Calculated properties

According to DFT (r2SCAN), FePd3 [R-3m] has a ħω_p of 6.14 eV, an rms electron group velocity at E_F of 5.43 ×10⁵ m/s, a ρλ of 8.49 ×10⁻¹⁶ Ω m², a smallest intraband plasma frequency of 4.91 eV, a maximum plasma frequency of 6.67 eV and a ρ × λ (best axis) of 7.17 ×10⁻¹⁶ Ω m².

At the r2SCAN+rVV10 level, BaLaNiS₃ [Cmcm, no. 63] shows a largest spin magnetic moment in an atom-centered sphere of 0.85 Bohr magnetons.

According to DFT (r2SCAN), In₂(CN₂)₃ [R-3c, no. 167] has a distance to the convex hull of 0.0 meV/atom, a crystal binding energy relative to isolated atoms of 5.17 eV atom⁻¹ and a ρ of 3.75 g cm⁻³.

At the DFT (r2SCAN) level, CrAmOS₂ [C2/m, no. 12] shows a N_V (300 K) of 1.5e+20 per cm³, an energy offset ΔE to the next same-spin valence band of 0.18 eV and a magnitude of the VBM offset between spin channels of 0.31 eV.

According to DFT (r2SCAN), K₂OsCdH₆ [P-3m1, no. 164] has a V_zz(K) of 2.80 ×10²¹ V/m², a K quadrupolar asymmetry parameter η_Q of 0.00, a size of the K NMR quadrupolar coupling C_Q of 4.08 MHz, a highest K NQR frequency of 2.04 MHz, a V_zz(Cd) of -30.9 ×10²¹ V/m² and a Cd quadrupolar asymmetry parameter η_Q of 0.00.

According to hybrid DFT (HSE06), a carbon dopant on a phosphorus site in BaMg₂P₂ [P-3m1, no. 164] has a (+/0) level relative to the valence band maximum of 0.20 eV, a donor ionization energy (+/0) of 1.59 eV, an acceptor ionization energy (0/-) of 0.76 eV and a (0/-) level's depth below the conduction band minimum of 1.02 eV.

At the DFT (r2SCAN) level, LiPdO₂ [P-1, no. 2] shows an n-type DOS effective mass of 4.2 m0, a N_c at 300 K of 2.1e+20 per cm³, an energy offset of the second conduction band from the first of 0.63 eV, an effective mass (holes) of 1.6 m0, a density of states effective mass of holes of 2.2 m0 and a N_V (300 K) of 8.3e+19 per cm³.

At the DFT (r2SCAN) level, the (0001) surface plane of AgAsSeO₆ [P312, no. 149] (terminated by a half-occupied layer of Ag over 3 O) shows a surface energy per unit area of 0.5 J/m².

At the DFT (r2SCAN) level, AmI₂ [P2₁/c, no. 14] shows a maximum site-projected spin moment of 6.754 Bohr magnetons.

At the r2SCAN+rVV10 level, Ag₈Hg₃Sn₄TcTe₈Se₈ [C2, no. 5] shows a formation enthalpy of -0.1 eV atom⁻¹.

At the DFT (r2SCAN) level, NiRh₅Zn₄ [P4/mmm, no. 123] shows a Ni 3d contribution to N(E_F) in states per eV per Ni atom of 0.72, a Rh 4d contribution to N(E_F) in states per eV per Rh atom of 0.67 and a Zn 3d contribution to N(E_F) in states per eV per Zn atom of 0.020.

According to r2SCAN+rVV10, Pbcn Mo2C(010) on Pm-3n V3Si(110) has an ideal work of separation of 6.05 J/m², a minimum interfacial distance of 1.95 Å and a contact potential difference V_CPD of 0.48 eV.

According to DFT (r2SCAN), hexagonal MnPtGa has a magnetic moment at the Mn site of 4.04 Bohr magnetons, a magnetic moment at the Pt site of 0.13 Bohr magnetons and a magnetic moment at the Ga site of -0.06 Bohr magnetons.

At the DFT-PBEsol level, ScMnTiSi₂ [C2/m, no. 12] shows a density of states N(E) averaged over approximately E_F ± 0.2 eV of 0.822 states/eV per atom.

At the hybrid DFT (HSE06) level, LiNCO [R-3, no. 148] shows an average volume per atom of 13 Å3/atom.

At the DFT (r2SCAN) level, PrInO3 [Pnma] (at 300 K) shows a wavenumber below which vibrational modes carry 50% of the heat current of 53 1/cm and a wavenumber below which vibrational modes carry 90% of the heat current of 219 1/cm.